Simulation summary

* AlBiPAs (Cc): LDA conventional cell volume (16 atoms) 381.1 Å³